Within DFT-r2SCAN, FeCoNiIr (Pmmm) is found to have a zz component of the Fe electric-field-gradient tensor in its principal axis system of 2.72 ×10²¹ V/m², a quadrupole asymmetry parameter for iron of 0.44, a zz component of the Co electric-field-gradient tensor in its principal axis system of -1.42 ×10²¹ V/m², a Co quadrupolar coupling magnitude of 14.4 MHz and a highest pure quadrupole resonance frequency of cobalt of 3.00 MHz.
CaLa2Ru (C2/m) was studied in DFT-r2SCAN, where its real part of the relative permittivity at 633 nm equals 0.33 and its ε2 at 633 nm equals 19.
The O self-interstitial (O_i) in MgZn7O8 (Cm) was studied in r2SCAN with HSE06 band edges (remark: further charges may be stable), where its unpaired electron count at charge +1 equals 1, its unpaired electron count at charge 0 equals 0.00 and its unpaired electron count at charge -2 equals 0.00.
Within DFT-HSE06, the (10-10) surface of 4H-ZnS (P63mc) (ending in half a plane of Zn2S2 over ZnS, from the bulk band edges) is found to have a valence band maximum below the vacuum level of 6.88 eV. Experimentally, ZnS (phase not stated) has a surface ionisation energy of 7.5 eV.
Ge on La's site next to Y on La's site in hexagonal La2O3 (P-3m1) was studied in DFT-HSE06 (remark: Ge_La–Y_La(-1) has rearranged away from the named sites; the host may rearrange around Ge_La–Y_La(-1); the host may rearrange around Ge_La–Y_La(-3)), where its (−/3−) charge transition level above the VBM equals 4.48 eV and its (−/3−) charge transition level below the CBM equals 0.83 eV.
Mobile holes (h⁺) in Y2CH2 (P-3m1) was studied in HSE06 + SOC, where its maximum S²σ/τ at room temperature equals 0.74 ×10¹⁰ W/(m K² s), its maximum S²σ/τ at 600 K equals 2.5 ×10¹⁰ W/(m K² s) and its maximum S²σ/τ at 900 K equals 4.9 ×10¹⁰ W/(m K² s).
Ni2PtSn6 (P-31m) was studied in DFT-r2SCAN, where its hyperbolic bandwidth equals 0.00 eV and its interband ε2 averaged over 800–2500 nm equals 54.
Within r2SCAN+rVV10, CeYbSe3 (Cmcm) is found to have a L* value of 58, an a* value of 0.00, a CIE 1976 b* coordinate of 2 and a chroma in the CIE L*a*b* colour space of 2.
Pt2Ag8Au (C2/m) was studied in DFT-r2SCAN, where its absorptive part of the interband relative permittivity at 3 eV equals 7.6 and its absorptive part of the interband relative permittivity at 5 eV equals 4.5.
Within DFT-r2SCAN, MnAs3 (Pnma) is found to have a formation energy from the elements of -0.16 eV atom⁻¹.
Within r2SCAN+rVV10, C8H6Cu2I2N2 (P21/c) is found to have an electron effective mass me* at 15° from a of 7.7 mₑ, an electron mass 15° off the ab-plane normal of 23 mₑ and an electron mass parallel to the b-axis of 32 mₑ.
Within DFT-r2SCAN, NASICON-type AgHf2(PO4)3 is found to have a 4d orbital population per Ag atom (occupied states) of 10, a centroid of the occupied Ag 4d PDOS (E_VBM = 0) of -0.88 eV, a 5d orbital population per Hf atom (occupied states) of 1.7, a centroid of the occupied Hf 5d PDOS (E_VBM = 0) of -4.64 eV, a 3p orbital population per P atom (occupied states) of 1.0 and a centroid of the occupied P 3p PDOS (E_VBM = 0) of -5.73 eV.
Au2Ag5 (C2/m) was studied in DFT-PBEsol, where its softest optical mode frequency at q = 0 (negative if unstable) equals 71.27 cm^-1.
amorphous arsenic-tellurium (22 at.% As and 78 at.% Te) was studied in r2SCAN+rVV10, where its density equals 5.543 g cm⁻³, its average coordination number equals 2.373, its bond length averaged over all bonds equals 2.746 Å and its energy of formation ΔEf equals 0.125 eV atom⁻¹.
A C substitutional on N (C_N) in a-SiN1.333 was studied in DFT-HSE06 (remark: this method failed its lab check in oxides; a learned potential made the glass), where its standard deviation over sites of the +1/0 transition level above the valence band edge equals 0.95 eV, its standard deviation over sites of the 0/-1 transition level above the valence band edge equals 0.47 eV and its standard deviation over sites of the +1/-1 transition level above the valence band edge equals 0.62 eV.
hexagonal MoS2(0001) deposited on cubic ZrOS(110) was studied in r2SCAN+rVV10, where its work of separation equals 0.285 J/m², its shortest interatomic distance across the interface equals 3.06 Å and its interfacial dipole equals -0.155 eV.
Within DFT-r2SCAN, Cd15ZnSe16S16 (R3) is found to have a density of 5.35 g cm⁻³, an energy above the lowest-energy combination of other phases of 90 meV atom⁻¹ and a cohesive energy of 2.64 eV atom⁻¹.
Within DFT-r2SCAN, Sr2Mg4AlSn3 (P-4m2) is found to have a density of 4.01 g cm⁻³.
Within r2SCAN+rVV10, Ag2GeTe2Se (Cmc21) is found to have a phonon band center of 113 cm^-1, a Debye temperature from the mean phonon frequency of 216 K, a largest phonon DOS gap of 27 cm^-1, a ZPE of 21.0 meV atom⁻¹ and a specific heat capacity at constant volume cV (T = 298 K) of 0.233 J/(g K).
Within DFT-r2SCAN, Zr4PdPt (Cmmm) is found to have a second-order elastic constant C44 of 67.8 GPa, a second-order elastic constant C55 of 64.3 GPa and a second-order elastic constant C66 of 67.6 GPa.
Within mBEEF, MnRu2PtNi4 (P4/mmm) (remark: doubtful) is found to have an electronic DOS in a window of about ±0.2 eV centered on the Fermi energy of 1.132 states/eV per atom, a near-EF spin polarization of -45.85 % and a largest local magnetic moment (spin contribution) of 3.543 μB.
Within r2SCAN+rVV10, Ba2SrS3 (Immm) is found to have a second-order elastic constant C44 of 20.7 GPa, a second-order elastic constant C55 of 46.6 GPa and a second-order elastic constant C66 of 20.6 GPa.
C8H32N4O16P4 (P-1) was studied in r2SCAN+rVV10, where its second-order elastic constant C11 equals 35.5 GPa, its second-order elastic constant C12 equals 14.8 GPa, its second-order elastic constant C13 equals 15.2 GPa, its second-order elastic constant C22 equals 30.8 GPa, its second-order elastic constant C23 equals 9.4 GPa and its second-order elastic constant C33 equals 38.7 GPa.
The 119Sn Mössbauer spectrum of BaAgSn2S4 (Cmcm) was studied in r2SCAN+rVV10, where its tin isomer shift referenced to SnO2 or CaSnO3 equals 3.30 mm/s, its QS(Sn) equals 0.41 mm/s, its zz component of the Sn electric-field-gradient tensor in its principal axis system equals -4.62 ×10²¹ V/m² and its quadrupole asymmetry parameter for tin equals 0.68.
Within DFT-r2SCAN, interstitial Fe diffusion in Ga2O3 (C2/m) (β-phase, q = +3, unpaired electrons: 5) is found to have a migration barrier Em in the [0 1 0] direction of 0.69 eV, an activation barrier for migration along the (1 0 0) plane (upper bound) of 1.06 eV and a three-dimensional diffusion barrier (upper limit) of 1.08 eV.
Within DFT-r2SCAN, CaPd3In2 (P63/mmc) is found to have a G of 36.4 GPa, a Young's modulus of elasticity of 96.4 GPa, a Poisson ratio of 0.32, a density of 8.42 g cm⁻³, an incompressibility K of 87.4 GPa and a universal elastic anisotropy index of 0.17.
the Ta2Se/single-layer TiS3 contact was studied in r2SCAN+rVV10, where its energy per unit area to separate the interface into unrelaxed slabs equals 0.460 J/m², its interlayer distance equals 3.05 Å, its WF of the contact equals 3.74 eV and its change in E_vac after adding the 2D layer equals 1.24 eV.
Mobile holes (h⁺) in Ca7H12Cl2 (P-6) was studied in HSE06 + SOC, where its absolute Seebeck coefficient S(T = 300 K) at doping level N = 1e+18 cm⁻³ equals 744 uV/K, its absolute Seebeck coefficient S(T = 300 K) at doping level N = 1e+19 cm⁻³ equals 545 uV/K, its absolute Seebeck coefficient S(T = 300 K) at doping level N = 1e+20 cm⁻³ equals 347 uV/K and its absolute Seebeck coefficient S(T = 300 K) at doping level N = 1e+21 cm⁻³ equals 151 uV/K.
Within DFT-r2SCAN, α-Ca2P2O7 is found to have a nearest-neighbour P–O distance of 1.51 Å and a nearest-neighbour Ca–O distance of 2.25 Å.
Within r2SCAN+U, ZnMn(CO3)2 (R-3) is found to have a conduction-band effective mass of 1.10 mₑ.
Rb2LaNpTe4 (P2/m) was studied in r2SCAN+rVV10, where its formation energy from the elements equals -1.59 eV atom⁻¹.
Ba3Ca2Si2N6 (C2/c) was studied in DFT-r2SCAN, where its ε∞ equals 5.36, its ionic contribution to the dielectric constant equals 12.3, its RI equals 2.31, its birefringence equals 0.044, its sub-bandgap reflectance equals 0.157 and its optical polarizability equals 31.6 Å³ per formula unit.